CaAg3Te3 (R-3) | r²SCAN+rVV10 | unscreened plasma frequency 2.52 eV | vF,rms 3.76 ×10⁵ m/s | interconnect figure of merit ρλ 31.8 ×10⁻¹⁶ Ω m² | minimum plasma energy ħω_p 2.45 eV | maximum plasma energy ħω_p 2.67 eV | product of resistivity and electron mean free path along the most favourable axis 28.9 ×10⁻¹⁶ Ω m²
MnO6TaW (P4_2nm), at 300 K | r²SCAN+U | force from third-order IFCs as % of that from second-order IFCs at classical thermal displacements 15 | 100 × τ_4ph⁻¹/τ_total⁻¹ for heat-carrying modes 8 | percent of lattice heat conduction due to interband phonon tunneling 8
CuGe2P3 (Cc) | r²SCAN+SOC (remark: The undoped crystal's own electrons and holes change the coefficient by 10 μV/K or more up to 10¹⁸ per cm³ at 300 K, up to 10¹⁹ at 600 K and up to 10²⁰ at 900 K, and the second set's often at heavier doping and lower temperature too. Those values, of which some even have their sign reversed, hang on the gap, and on giving electrons and holes the same relaxation time. r2SCAN usually makes a gap too narrow. HSE06 gives these bands a gap of 0.64 eV) | intrinsic conductivity per unit relaxation time (σ/τ) along the best-conducting principal axis at room temperature 0.084 ×10¹⁸ per Ω m s | intrinsic conductivity per unit relaxation time (σ/τ) along the best-conducting principal axis at T = 600 K 1.4 ×10¹⁸ per Ω m s | intrinsic conductivity per unit relaxation time (σ/τ) along the best-conducting principal axis at T = 900 K 4.7 ×10¹⁸ per Ω m s | σ/τ (no doping, second principal direction, T = 300 K) 0.029 ×10¹⁸ per Ω m s | σ/τ (no doping, second principal direction, T = 600 K) 0.51 ×10¹⁸ per Ω m s | σ/τ (no doping, second principal direction, T = 900 K) 1.8 ×10¹⁸ per Ω m s
PbTiO3 (P2/c) | r²SCAN shifted to the HSE06 gap | index of refraction at 589 nm for light polarized 24° from the c-axis 2.07 | b-axis refractive index at 589 nm 2.10 | n(589 nm) at 40° from the a axis 2.23; vs experimental value: PbTiO3 (tetragonal, P4mm): refractive index = 2.5715 (in the basal plane, 293 K)
PtS2 (Fd-3m), (001) surface, 5.0 Å film | MACE-MPA-0+D3(BJ) (machine-learned potential) | γ_surf 1.1 J m⁻²
O4TaV (P2_1/c) | r²SCAN+U | stiffness matrix element C44 154 GPa | stiffness matrix element C55 107 GPa | stiffness matrix element C66 189 GPa | stiffness matrix element C15 26.7 GPa | stiffness matrix element C25 -29.3 GPa | stiffness matrix element C35 10.4 GPa
AgCl2F3Ni (C2/c) | r²SCAN+U | EFG Vzz (Ag) -16.6 ×10²¹ V/m² | quadrupole asymmetry parameter for silver 0.20 | EFG Vzz (Ni) -5.62 ×10²¹ V/m² | quadrupole asymmetry parameter for nickel 0.89 | abs(CQ) for Ni 22.0 MHz | highest Ni NQR frequency 12.4 MHz
Ge2SSe (R-3m) | PET-OMAD-S (machine-learned potential) (remark: without LO-TO splitting) | top zone-centre optical mode 187 cm-1
LiLaBe2H8 (P-3) | r²SCAN | number of electrons in occupied 5d states per La atom 1.7 | centre of gravity of the occupied La 5d states with respect to the top of the valence band -2.03 eV | number of electrons in occupied 4f states per La atom 0.2 | centre of gravity of the occupied La 4f states with respect to the top of the valence band -0.63 eV | number of electrons in occupied 1s states per H atom 1.1 | centre of gravity of the occupied H 1s states with respect to the top of the valence band -1.80 eV
La2CF2 (P-3m1) | r²SCAN | wavenumber ν̃ of the most intense IR line 123 cm-1 | highest infrared intensity among the vibrational modes 5335 km/mol | total infrared intensity 6706 km/mol | highest LO frequency of the IR-active modes 503 cm-1
Ca2Cl6NaRb (R3) | HSE06 | calculated smallest direct gap 6.73 eV | calculated Eg (with SOC) 6.67 eV
BN, Mn migration by the interstitial mechanism, zinc-blende, charge +2, unpaired electrons: 1 | CCSD(T) embedded in RPA+ (remark: If the spin changes on the way, to 3 unpaired electrons, the barrier in r2SCAN could be as low as 2.72 eV; If the spin changes on the way, to 3 unpaired electrons, the barrier in HSE06 could be as low as 2.59 eV; In earlier runs, with structures that HSE06 relaxed itself, its barrier was 2.96 eV, so r2SCAN's may not suit this or the later methods; this method missed its lab check) | barrier to long-range migration in 3D 2.85 eV